Calculated properties

Task: estimate the r2SCAN+U result for Mn4AgO8 (space group I4/m, #87).
Answer: n(Ag 4d) per atom summed over filled states 9.8, centroid of the occupied Ag 4d PDOS (EF = 0) -3.15 eV, n(Mn 3d) per atom summed over filled states 4.8, centroid of the occupied Mn 3d PDOS (EF = 0) -5.29 eV, n(O 2p) per atom summed over filled states 5.0 and centroid of the occupied O 2p PDOS (EF = 0) -4.68 eV

Task: estimate the r²SCAN result for PdBiSbO6 (space group P312, #149).
Answer: n(Sb 5s) per atom summed over filled states 0.7, Sb 5s-band center vs. VBM (occupied states) -8.02 eV, n(Sb 5p) per atom summed over filled states 1.0, Sb 5p-band center vs. VBM (occupied states) -4.99 eV, n(O 2p) per atom summed over filled states 5.0 and O 2p-band center vs. VBM (occupied states) -3.09 eV

Q: What does r²SCAN give for Rh5La2Ge4 (space group Fmmm, #69)?
A: The n(Ge 4s) per atom summed over filled states is 1.4, the centroid of the occupied Ge 4s PDOS (EF = 0) is -9.50 eV, the n(Ge 4p) per atom summed over filled states is 2.7 and the centroid of the occupied Ge 4p PDOS (EF = 0) is -3.82 eV.

Task: estimate the r²SCAN result for Rh5Y2B4 (space group Fmmm, #69).
Answer: n(Y 4d) per atom summed over filled states 1.9, centroid of the occupied Y 4d PDOS (EF = 0) -3.21 eV, n(Rh 4d) per atom summed over filled states 8.1, centroid of the occupied Rh 4d PDOS (EF = 0) -3.85 eV, n(B 2p) per atom summed over filled states 2.4 and centroid of the occupied B 2p PDOS (EF = 0) -4.43 eV

Task: estimate the r²SCAN result for Mg3HfPt2 (space group Pmc21).
Answer: n(Hf 5d) per atom summed over filled states 3.1, centroid of the occupied Hf 5d PDOS (EF = 0) -2.78 eV, n(Pt 5d) per atom summed over filled states 9.3 and centroid of the occupied Pt 5d PDOS (EF = 0) -3.76 eV

Task: estimate the r²SCAN result for HZO (space group I41md, #109).
Answer: n(Hf 5d) per atom summed over filled states 1.6, Hf 5d-band center vs. VBM (occupied states) -3.28 eV, n(Zr 4d) per atom summed over filled states 1.7, Zr 4d-band center vs. VBM (occupied states) -3.29 eV, n(O 2p) per atom summed over filled states 4.9 and O 2p-band center vs. VBM (occupied states) -2.28 eV

Task: estimate the r2SCAN+rVV10 result for C8H12Br2O (space group P-1, #2).
Answer: n(Br 4p) per atom summed over filled states 5.1 and Br 4p-band center vs. VBM (occupied states) -1.36 eV

Task: estimate the r2SCAN+rVV10 result for Ca2TlCs2Cl7 (space group I4/mmm, #139).
Answer: n(Cs 5p) per atom summed over filled states 6.0, Cs 5p-band center vs. VBM (occupied states) -5.98 eV, n(Tl 6s) per atom summed over filled states 2.0, Tl 6s-band center vs. VBM (occupied states) -2.91 eV, n(Tl 6p) per atom summed over filled states 0.6 and n(Cl 3p) per atom summed over filled states 5.7

Q: What does r²SCAN give for Th4CeO10 (space group R-3m, #166)?
A: The n(Ce 5d) per atom summed over filled states is 1.3, the Ce 5d-band center vs. VBM (occupied states) is -2.38 eV, the n(Ce 4f) per atom summed over filled states is 0.9, the Ce 4f-band center vs. VBM (occupied states) is -0.92 eV, the n(Th 6d) per atom summed over filled states is 1.3 and the Th 6d-band center vs. VBM (occupied states) is -2.53 eV.

Q: What does r²SCAN give for Ga2NiTm (space group Cmcm, #63)?
A: The n(Tm 5d) per atom summed over filled states is 2.2, the centroid of the occupied Tm 5d PDOS (EF = 0) is -2.67 eV, the n(Ni 3d) per atom summed over filled states is 8.8, the centroid of the occupied Ni 3d PDOS (EF = 0) is -2.01 eV, the n(Ga 4s) per atom summed over filled states is 1.1 and the centroid of the occupied Ga 4s PDOS (EF = 0) is -6.76 eV.

Q: What does r2SCAN+rVV10 give for Ni2BiTe2 (space group P63/mmc, #194)?
A: The n(Te 5s) per atom summed over filled states is 1.9, the centroid of the occupied Te 5s PDOS (EF = 0) is -11.54 eV, the n(Te 5p) per atom summed over filled states is 4.2 and the centroid of the occupied Te 5p PDOS (EF = 0) is -3.30 eV.

Task: estimate the r²SCAN result for Pd4LaBa5 (space group C2/m, #12).
Answer: n(Pd 4d) per atom summed over filled states 9.6 and centroid of the occupied Pd 4d PDOS (EF = 0) -3.00 eV

Task: estimate the r²SCAN result for PtSbSe (space group P213, #198).
Answer: n(Se 4p) per atom summed over filled states 4.4 and centroid of the occupied Se 4p PDOS (EF = 0) -4.39 eV

Task: estimate the r²SCAN result for Ti2Te (space group Pnnm).
Answer: n(Ti 3d) per atom summed over filled states 3.1, centroid of the occupied Ti 3d PDOS (EF = 0) -1.57 eV, n(Te 5s) per atom summed over filled states 1.7, centroid of the occupied Te 5s PDOS (EF = 0) -13.18 eV, n(Te 5p) per atom summed over filled states 4.4 and centroid of the occupied Te 5p PDOS (EF = 0) -5.03 eV

Task: estimate the r2SCAN+rVV10 result for Np3MnNa4Se8 (space group R-3m, #166).
Answer: n(Mn 3d) per atom summed over filled states 5.3, centroid of the occupied Mn 3d PDOS (EF = 0) -3.28 eV, n(Np 6d) per atom summed over filled states 2.1, n(Np 5f) per atom summed over filled states 4.1, centroid of the occupied Np 5f PDOS (EF = 0) -0.86 eV and n(Se 4p) per atom summed over filled states 4.8

Q: What does r²SCAN give for In2Pd9Y (space group P4/mmm, #123)?
A: The n(In 5p) per atom summed over filled states is 1.8 and the centroid of the occupied In 5p PDOS (EF = 0) is -3.62 eV.

Task: estimate the r²SCAN result for Pd9CuBi2 (space group P4/mmm).
Answer: n(Pd 4d) per atom summed over filled states 9.4, centroid of the occupied Pd 4d PDOS (EF = 0) -2.56 eV, n(Cu 3d) per atom summed over filled states 9.8, centroid of the occupied Cu 3d PDOS (EF = 0) -1.83 eV, n(Bi 6s) per atom summed over filled states 1.7 and centroid of the occupied Bi 6s PDOS (EF = 0) -11.17 eV

Task: estimate the r²SCAN result for Pd2Ge (space group P4/nmm, #129).
Answer: n(Pd 4d) per atom summed over filled states 9.3, centroid of the occupied Pd 4d PDOS (EF = 0) -3.64 eV, n(Ge 4s) per atom summed over filled states 1.5, centroid of the occupied Ge 4s PDOS (EF = 0) -9.50 eV, n(Ge 4p) per atom summed over filled states 2.7 and centroid of the occupied Ge 4p PDOS (EF = 0) -4.45 eV

Task: estimate the r²SCAN result for Ba2Pd3In (space group R-3m).
Answer: n(In 5p) per atom summed over filled states 2.7 and centroid of the occupied In 5p PDOS (EF = 0) -2.26 eV

Q: What does r2SCAN+U give for Cu2Na2TeO6 (space group C2/m, #12)?
A: The n(Cu 3d) per atom summed over filled states is 9.2, the Cu 3d-band center vs. VBM (occupied states) is -3.17 eV, the n(Te 5s) per atom summed over filled states is 0.7, the Te 5s-band center vs. VBM (occupied states) is -9.49 eV, the n(Te 5p) per atom summed over filled states is 1.3 and the Te 5p-band center vs. VBM (occupied states) is -5.51 eV.

Q: What does r²SCAN give for W3TiRb2O12 (space group C2, #5)?
A: The n(O 2p) per atom summed over filled states is 4.9 and the O 2p-band center vs. VBM (occupied states) is -2.29 eV.

Task: estimate the r2SCAN+rVV10 result for LaCsI4 (space group Cmc21, #36).
Answer: n(Cs 5p) per atom summed over filled states 6.0, Cs 5p-band center vs. VBM (occupied states) -7.18 eV, n(La 5d) per atom summed over filled states 1.8, n(La 4f) per atom summed over filled states 0.2, La 4f-band center vs. VBM (occupied states) -0.80 eV and n(I 5p) per atom summed over filled states 5.4

Q: What does r2SCAN+rVV10 give for UCsOBr4 (space group C2/m, #12)?
A: The n(O 2p) per atom summed over filled states is 4.4, the O 2p-band center vs. VBM (occupied states) is -3.70 eV, the n(Br 4p) per atom summed over filled states is 5.3 and the Br 4p-band center vs. VBM (occupied states) is -1.69 eV.

Task: estimate the r²SCAN result for Na3Li2IO6 (space group C2/m).
Answer: n(I 5p) per atom summed over filled states 1.4, I 5p-band center vs. VBM (occupied states) -5.51 eV, n(O 2p) per atom summed over filled states 5.1 and O 2p-band center vs. VBM (occupied states) -1.83 eV

Task: estimate the r2SCAN+rVV10 result for AlGaLi2Te4 (space group I-4, #82).
Answer: n(Te 5p) per atom summed over filled states 4.6 and Te 5p-band center vs. VBM (occupied states) -1.77 eV

Q: What does r²SCAN give for Mn2VAs (space group Fm-3m, #225)?
A: The n(V 3d) per atom summed over filled states is 4.0, the centroid of the occupied V 3d PDOS (EF = 0) is -2.22 eV, the n(Mn 3d) per atom summed over filled states is 5.7, the centroid of the occupied Mn 3d PDOS (EF = 0) is -3.11 eV, the n(As 4s) per atom summed over filled states is 1.7 and the centroid of the occupied As 4s PDOS (EF = 0) is -12.73 eV.

Task: estimate the r2SCAN+rVV10 result for C8H12N2O6 (space group P21).
Answer: n(C 2p) per atom summed over filled states 2.5, C 2p-band center vs. VBM (occupied states) -5.36 eV, n(H 1s) per atom summed over filled states 0.6, H 1s-band center vs. VBM (occupied states) -6.23 eV, n(O 2p) per atom summed over filled states 4.7 and O 2p-band center vs. VBM (occupied states) -3.45 eV

Task: estimate the r2SCAN+U result for Ba2CuP2O8 (space group C2/m, #12).
Answer: n(O 2p) per atom summed over filled states 5.1 and O 2p-band center vs. VBM (occupied states) -2.57 eV

Q: What does r2SCAN+U give for Ba3Fe2O7 (space group I4/mmm)?
A: The n(Ba 5p) per atom summed over filled states is 5.9, the centroid of the occupied Ba 5p PDOS (EF = 0) is -10.60 eV, the n(Fe 3d) per atom summed over filled states is 5.7, the centroid of the occupied Fe 3d PDOS (EF = 0) is -5.89 eV, the n(O 2p) per atom summed over filled states is 5.2 and the centroid of the occupied O 2p PDOS (EF = 0) is -2.16 eV.

Task: estimate the r²SCAN result for Bi2DyO4Br (space group P4/mmm, #123).
Answer: n(O 2p) per atom summed over filled states 5.0, O 2p-band center vs. VBM (occupied states) -2.42 eV, n(Br 4p) per atom summed over filled states 5.6 and Br 4p-band center vs. VBM (occupied states) -1.73 eV

Q: What does r²SCAN give for Ga10PdCe2 (space group I4/mmm, #139)?
A: The n(Ga 4s) per atom summed over filled states is 1.0, the centroid of the occupied Ga 4s PDOS (EF = 0) is -6.97 eV, the n(Ga 4p) per atom summed over filled states is 2.1 and the centroid of the occupied Ga 4p PDOS (EF = 0) is -3.75 eV.

Q: What does r²SCAN give for AuPd2Mg3YGd2 (space group Amm2, #38)?
A: The n(Pd 4d) per atom summed over filled states is 9.4, the centroid of the occupied Pd 4d PDOS (EF = 0) is -3.40 eV, the n(Au 5d) per atom summed over filled states is 9.7 and the centroid of the occupied Au 5d PDOS (EF = 0) is -5.35 eV.